Calculated properties

r2SCAN meta-GGA gives PaEuP2 (R-3m, rhombohedral) a bare plasma frequency ωpl of 1.82 eV, a root-mean-square Fermi velocity of 1.99 ×10⁵ m/s, a ρ0 × λ of 32.0 ×10⁻¹⁶ Ω m², a lowest free-carrier plasma energy of 1.72 eV, a highest plasma frequency ωp in any direction of 2.01 eV and a ρλ product along the best axis of 27.1 ×10⁻¹⁶ Ω m².
r2SCAN meta-GGA predicts that GaAu4Mg2Ca (R-3m, rhombohedral) has a bare plasma frequency ωpl of 5.79 eV, a root-mean-square Fermi velocity of 8.83 ×10⁵ m/s, a ρ0 × λ of 13.4 ×10⁻¹⁶ Ω m², a lowest free-carrier plasma energy of 5.54 eV, a highest plasma frequency ωp in any direction of 5.91 eV and a ρλ product along the best axis of 13.0 ×10⁻¹⁶ Ω m².
r2SCAN meta-GGA predicts that PdGa5 (I4/mcm) has a bare plasma frequency ωpl of 5.08 eV, a root-mean-square Fermi velocity of 9.24 ×10⁵ m/s, a ρ0 × λ of 19.0 ×10⁻¹⁶ Ω m², a lowest free-carrier plasma energy of 3.84 eV, a highest plasma frequency ωp in any direction of 6.92 eV and a ρλ product along the best axis of 11.2 ×10⁻¹⁶ Ω m².
r2SCAN meta-GGA predicts that Ga3Pd (Pnma, orthorhombic) has a bare plasma frequency ωpl of 5.60 eV, a root-mean-square Fermi velocity of 8.23 ×10⁵ m/s, a ρ0 × λ of 13.8 ×10⁻¹⁶ Ω m², a lowest free-carrier plasma energy of 5.39 eV, a highest plasma frequency ωp in any direction of 5.83 eV and a ρλ product along the best axis of 13.2 ×10⁻¹⁶ Ω m².
r2SCAN meta-GGA gives eta-carbide Ni2Mo4C a bare plasma frequency ωpl of 3.53 eV, a root-mean-square Fermi velocity of 3.01 ×10⁵ m/s and a ρ0 × λ of 12.9 ×10⁻¹⁶ Ω m².
r2SCAN meta-GGA predicts that GaPdIr2Sc4 (R-3m, rhombohedral) has a bare plasma frequency ωpl of 4.76 eV, a root-mean-square Fermi velocity of 5.37 ×10⁵ m/s, a ρ0 × λ of 12.4 ×10⁻¹⁶ Ω m², a lowest free-carrier plasma energy of 4.37 eV, a highest plasma frequency ωp in any direction of 4.95 eV and a ρλ product along the best axis of 11.5 ×10⁻¹⁶ Ω m².
r2SCAN meta-GGA gives BaSi (Pnma) a bare plasma frequency ωpl of 1.54 eV, a root-mean-square Fermi velocity of 3.98 ×10⁵ m/s, a ρ0 × λ of 87.0 ×10⁻¹⁶ Ω m², a lowest free-carrier plasma energy of 1.08 eV, a highest plasma frequency ωp in any direction of 2.07 eV and a ρλ product along the best axis of 55.3 ×10⁻¹⁶ Ω m².
r2SCAN meta-GGA gives Mg3InGa3 (C2/m) a bare plasma frequency ωpl of 4.36 eV, a root-mean-square Fermi velocity of 6.58 ×10⁵ m/s, a ρ0 × λ of 18.1 ×10⁻¹⁶ Ω m², a lowest free-carrier plasma energy of 3.69 eV, a highest plasma frequency ωp in any direction of 5.05 eV and a ρλ product along the best axis of 14.0 ×10⁻¹⁶ Ω m².
r2SCAN meta-GGA gives Sn3InNi12 (P4/mmm, tetragonal) a bare plasma frequency ωpl of 2.11 eV, a root-mean-square Fermi velocity of 1.84 ×10⁵ m/s, a ρ0 × λ of 25.6 ×10⁻¹⁶ Ω m², a lowest free-carrier plasma energy of 1.77 eV, a highest plasma frequency ωp in any direction of 2.27 eV and a ρλ product along the best axis of 22.0 ×10⁻¹⁶ Ω m².
r2SCAN meta-GGA gives WVNb6 (Amm2, orthorhombic) a bare plasma frequency ωpl of 4.36 eV, a root-mean-square Fermi velocity of 3.60 ×10⁵ m/s, a ρ0 × λ of 10.4 ×10⁻¹⁶ Ω m², a lowest free-carrier plasma energy of 3.92 eV, a highest plasma frequency ωp in any direction of 4.63 eV and a ρλ product along the best axis of 9.60 ×10⁻¹⁶ Ω m².
r2SCAN meta-GGA predicts that PtRu3Y4 (Pmmm, orthorhombic) has a bare plasma frequency ωpl of 5.54 eV, a root-mean-square Fermi velocity of 7.02 ×10⁵ m/s, a ρ0 × λ of 11.6 ×10⁻¹⁶ Ω m², a lowest free-carrier plasma energy of 5.04 eV, a highest plasma frequency ωp in any direction of 6.00 eV and a ρλ product along the best axis of 9.94 ×10⁻¹⁶ Ω m².
r2SCAN meta-GGA gives La2RuGa (P21/m) a bare plasma frequency ωpl of 3.08 eV, a root-mean-square Fermi velocity of 3.41 ×10⁵ m/s, a ρ0 × λ of 19.1 ×10⁻¹⁶ Ω m², a lowest free-carrier plasma energy of 2.77 eV, a highest plasma frequency ωp in any direction of 3.25 eV and a ρλ product along the best axis of 17.6 ×10⁻¹⁶ Ω m².
r2SCAN meta-GGA predicts that InZr4GeC2 (P-6m2, hexagonal) has a bare plasma frequency ωpl of 3.80 eV, a root-mean-square Fermi velocity of 5.34 ×10⁵ m/s, a ρ0 × λ of 18.9 ×10⁻¹⁶ Ω m², a lowest free-carrier plasma energy of 2.70 eV, a highest plasma frequency ωp in any direction of 4.25 eV and a ρλ product along the best axis of 15.9 ×10⁻¹⁶ Ω m².
r2SCAN meta-GGA predicts that TaCoB2 (Pnma) has a bare plasma frequency ωpl of 1.98 eV, a root-mean-square Fermi velocity of 2.23 ×10⁵ m/s, a ρ0 × λ of 29.9 ×10⁻¹⁶ Ω m², a lowest free-carrier plasma energy of 1.83 eV, a highest plasma frequency ωp in any direction of 2.07 eV and a ρλ product along the best axis of 27.2 ×10⁻¹⁶ Ω m².
r2SCAN meta-GGA predicts that ZnFe4 (I4/m, tetragonal) has a bare plasma frequency ωpl of 6.27 eV, a root-mean-square Fermi velocity of 5.69 ×10⁵ m/s, a ρ0 × λ of 9.52 ×10⁻¹⁶ Ω m², a lowest free-carrier plasma energy of 6.24 eV, a highest plasma frequency ωp in any direction of 6.29 eV and a ρλ product along the best axis of 8.27 ×10⁻¹⁶ Ω m².
r2SCAN meta-GGA predicts that CoHf3Ge3 (C2/m, monoclinic) has a bare plasma frequency ωpl of 2.37 eV, a root-mean-square Fermi velocity of 3.09 ×10⁵ m/s, a ρ0 × λ of 28.2 ×10⁻¹⁶ Ω m², a lowest free-carrier plasma energy of 2.00 eV, a highest plasma frequency ωp in any direction of 2.71 eV and a ρλ product along the best axis of 21.4 ×10⁻¹⁶ Ω m².
r2SCAN meta-GGA predicts that Sn6PdRh (C2/m, monoclinic) has a bare plasma frequency ωpl of 4.11 eV, a root-mean-square Fermi velocity of 7.49 ×10⁵ m/s, a ρ0 × λ of 22.8 ×10⁻¹⁶ Ω m², a lowest free-carrier plasma energy of 4.07 eV, a highest plasma frequency ωp in any direction of 4.19 eV and a ρλ product along the best axis of 21.0 ×10⁻¹⁶ Ω m².
r2SCAN meta-GGA gives CrMo2V3 (Cmmm, orthorhombic) a bare plasma frequency ωpl of 4.54 eV, a root-mean-square Fermi velocity of 3.72 ×10⁵ m/s, a ρ0 × λ of 9.75 ×10⁻¹⁶ Ω m², a lowest free-carrier plasma energy of 3.87 eV, a highest plasma frequency ωp in any direction of 4.98 eV and a ρλ product along the best axis of 8.32 ×10⁻¹⁶ Ω m².
r2SCAN meta-GGA predicts that GaPd6Hf (P4/mmm, tetragonal) has a bare plasma frequency ωpl of 3.69 eV, a root-mean-square Fermi velocity of 5.27 ×10⁵ m/s, a ρ0 × λ of 21.7 ×10⁻¹⁶ Ω m², a lowest free-carrier plasma energy of 3.61 eV, a highest plasma frequency ωp in any direction of 3.86 eV and a ρλ product along the best axis of 19.8 ×10⁻¹⁶ Ω m².
r2SCAN meta-GGA predicts that Ta2NbRh9 (P4/mmm) has a bare plasma frequency ωpl of 5.42 eV, a root-mean-square Fermi velocity of 5.83 ×10⁵ m/s, a ρ0 × λ of 10.3 ×10⁻¹⁶ Ω m², a lowest free-carrier plasma energy of 5.25 eV, a highest plasma frequency ωp in any direction of 5.51 eV and a ρλ product along the best axis of 9.91 ×10⁻¹⁶ Ω m².
r2SCAN meta-GGA predicts that Ti3C2 (C2/m, monoclinic) has a bare plasma frequency ωpl of 3.40 eV, a root-mean-square Fermi velocity of 3.57 ×10⁵ m/s, a ρ0 × λ of 15.6 ×10⁻¹⁶ Ω m², a lowest free-carrier plasma energy of 2.72 eV, a highest plasma frequency ωp in any direction of 3.71 eV and a ρλ product along the best axis of 13.3 ×10⁻¹⁶ Ω m².
r2SCAN meta-GGA predicts that Mg5ZrAg6 (Immm) has a bare plasma frequency ωpl of 3.91 eV, a root-mean-square Fermi velocity of 5.07 ×10⁵ m/s, a ρ0 × λ of 17.8 ×10⁻¹⁶ Ω m², a lowest free-carrier plasma energy of 2.97 eV, a highest plasma frequency ωp in any direction of 4.59 eV and a ρλ product along the best axis of 14.0 ×10⁻¹⁶ Ω m².
r2SCAN meta-GGA predicts that Hf4CN3 (Pm-3m) has a bare plasma frequency ωpl of 7.61 eV, a root-mean-square Fermi velocity of 10.1 ×10⁵ m/s and a ρ0 × λ of 8.80 ×10⁻¹⁶ Ω m².
r2SCAN meta-GGA predicts that MnVNb (Amm2, orthorhombic) has a bare plasma frequency ωpl of 1.39 eV, a root-mean-square Fermi velocity of 1.19 ×10⁵ m/s, a ρ0 × λ of 33.4 ×10⁻¹⁶ Ω m², a lowest free-carrier plasma energy of 1.34 eV, a highest plasma frequency ωp in any direction of 1.46 eV and a ρλ product along the best axis of 31.8 ×10⁻¹⁶ Ω m².
r2SCAN meta-GGA gives Al2Au5Ag2 (C2/m, monoclinic) a bare plasma frequency ωpl of 6.49 eV, a root-mean-square Fermi velocity of 10.2 ×10⁵ m/s, a ρ0 × λ of 12.7 ×10⁻¹⁶ Ω m², a lowest free-carrier plasma energy of 5.35 eV, a highest plasma frequency ωp in any direction of 7.41 eV and a ρλ product along the best axis of 10.4 ×10⁻¹⁶ Ω m².
r2SCAN meta-GGA gives GaCr4GeN2 (P-6m2, hexagonal) a bare plasma frequency ωpl of 1.98 eV, a root-mean-square Fermi velocity of 1.83 ×10⁵ m/s, a ρ0 × λ of 25.0 ×10⁻¹⁶ Ω m², a lowest free-carrier plasma energy of 1.25 eV, a highest plasma frequency ωp in any direction of 2.26 eV and a ρλ product along the best axis of 19.3 ×10⁻¹⁶ Ω m².
r2SCAN meta-GGA gives Sn2Au8Si (C2/m, monoclinic) a bare plasma frequency ωpl of 5.95 eV, a root-mean-square Fermi velocity of 9.05 ×10⁵ m/s, a ρ0 × λ of 13.2 ×10⁻¹⁶ Ω m², a lowest free-carrier plasma energy of 5.24 eV, a highest plasma frequency ωp in any direction of 6.53 eV and a ρλ product along the best axis of 11.7 ×10⁻¹⁶ Ω m².
r2SCAN meta-GGA predicts that Fe4SrGe6 (I-42m, tetragonal) has a bare plasma frequency ωpl of 1.15 eV, a root-mean-square Fermi velocity of 1.20 ×10⁵ m/s, a ρ0 × λ of 52.8 ×10⁻¹⁶ Ω m², a lowest free-carrier plasma energy of 1.06 eV, a highest plasma frequency ωp in any direction of 1.19 eV and a ρλ product along the best axis of 47.7 ×10⁻¹⁶ Ω m².
r2SCAN+rVV10 gives HfNi2Te3 (P21/m, monoclinic) a bare plasma frequency ωpl of 2.27 eV, a root-mean-square Fermi velocity of 2.75 ×10⁵ m/s, a ρ0 × λ of 29.2 ×10⁻¹⁶ Ω m², a lowest free-carrier plasma energy of 1.28 eV, a highest plasma frequency ωp in any direction of 3.18 eV and a ρλ product along the best axis of 15.9 ×10⁻¹⁶ Ω m².
r2SCAN meta-GGA gives Ir3Ge2P2 (P21/c, monoclinic) a bare plasma frequency ωpl of 3.16 eV, a root-mean-square Fermi velocity of 4.25 ×10⁵ m/s, a ρ0 × λ of 22.2 ×10⁻¹⁶ Ω m², a lowest free-carrier plasma energy of 2.45 eV, a highest plasma frequency ωp in any direction of 3.55 eV and a ρλ product along the best axis of 16.8 ×10⁻¹⁶ Ω m².
r2SCAN meta-GGA gives Pd8Ge2As (C2/m, monoclinic) a bare plasma frequency ωpl of 4.57 eV, a root-mean-square Fermi velocity of 6.24 ×10⁵ m/s, a ρ0 × λ of 15.3 ×10⁻¹⁶ Ω m², a lowest free-carrier plasma energy of 3.44 eV, a highest plasma frequency ωp in any direction of 5.40 eV and a ρλ product along the best axis of 12.0 ×10⁻¹⁶ Ω m².
r2SCAN meta-GGA gives AgErGe (P-62m, hexagonal) a bare plasma frequency ωpl of 1.36 eV, a root-mean-square Fermi velocity of 3.91 ×10⁵ m/s, a ρ0 × λ of 113 ×10⁻¹⁶ Ω m², a lowest free-carrier plasma energy of 0.91 eV, a highest plasma frequency ωp in any direction of 1.98 eV and a ρλ product along the best axis of 57.6 ×10⁻¹⁶ Ω m².